r2SCAN run on MnGaB (Cmmm) finished: unit cell volume (Z = 4) = 129.4 Å³
MACE-MPA-0 (machine-learned potential) run on ScNiCuAl (F-43m) finished: unit cell volume (Z = 4) = 231.3 Å³
HSE06 run on AlTaNbW5 (Pm) finished: unit cell volume = 129.5 Å³, number of formula units Z = 1
r2SCAN run on AcCuSO6 (P312) finished: unit cell volume (9 atoms) = 109.7 Å³
r2SCAN+rVV10 run on C19H9F6O3P (R-3c) finished: unit cell volume (hexagonal axes, 228 atoms) = 2314 Å³
PET-OMAD-S (machine-learned potential) run on TaNb3SbN3 (Cm) finished: unit cell volume = 225.1 Å³, number of formula units Z = 2, volume per atom = 14.07 Å³
PBEsol run on Ti2MoPtSi4 (Pm) finished: unit cell volume = 115.2 Å³, number of formula units Z = 1
r2SCAN+rVV10 run on KSn2H (P3m1) finished: unit cell volume = 111.2 Å³, number of formula units Z = 1
HSE06 run on Sc3Ru2Zn4 (C2/m) finished: unit cell volume = 303.1 Å³, number of atoms in the cell = 18, volume per atom = 16.84 Å³
r2SCAN run on YMg4Pd (Pmma) finished: unit cell volume = 268.8 Å³, number of atoms in the cell = 12
r2SCAN run on MgPt2Sn2 (Pmmn) finished: unit cell volume (10 atoms) = 197.5 Å³
LDA run on YZn (R-3m) finished: unit cell volume (hexagonal axes) = 138.6 Å³, number of formula units Z = 3
r2SCAN run on CdZnSSe (R3m) finished: unit cell volume (hexagonal axes) = 288.6 Å³, number of atoms in the cell = 12, volume per atom = 24.05 Å³
r2SCAN run on BaAu3GaS4 (C2/m) finished: unit cell volume = 954.0 Å³, number of atoms in the cell = 36
rigid-ion Morse (force field) run on CaSrSn2O6 (P4/mmm) finished: unit cell volume = 132.0 Å³, number of formula units Z = 1
r2SCAN+D4 run on cerussite (lead carbonate) (Pnma) finished: unit cell volume = 266.6 Å³, number of atoms in the cell = 20, volume per atom = 13.33 Å³
r2SCAN+rVV10 run on Bi2Te2BrCl (P3m1) finished: unit cell volume = 204.4 Å³, number of atoms in the cell = 6
r2SCAN run on Nb8Pt (I4/mmm) finished: unit cell volume = 317.5 Å³, number of atoms in the cell = 18, volume per atom = 17.64 Å³
r2SCAN run on Hf2MnFe (Fm-3m) finished: unit cell volume = 273.9 Å³, number of formula units Z = 4
SevenNet-0 (machine-learned potential) run on Ge3Si (R3m) finished: unit cell volume (hexagonal axes) = 271.7 Å³, number of formula units Z = 3
PBE run on thiospinel CuIr2S4 finished: unit cell volume (Z = 8) = 979.5 Å³
PBEsol run on MgGaSiN3 (Cc) finished: unit cell volume (Z = 4) = 261.4 Å³, volume per atom = 10.89 Å³
HSE06+D3 run on Tl2B2Se7 (C2/c) finished: unit cell volume (Z = 4) = 1122 Å³
WC run on CaGa2 (Imma) finished: unit cell volume (12 atoms) = 247.6 Å³